Formula & Symmetry & Theory & Drude plasma frequency [eV] & Fermi velocity v$_F$ (rms) [×10⁵ m/s] & ρ$_0$ × λ [×10⁻¹⁶ Ω m²] & ω$_p$,min [eV] & max. plasma freq. [eV] & ρλ along the most favorable axis [×10⁻¹⁶ Ω m²] \\
\hline
PdPtZn$_2$ & P4/mmm, #123 & r²SCAN & 7.39 & 12.4 & 11.4 & 6.49 & 8.92 & 7.85 \\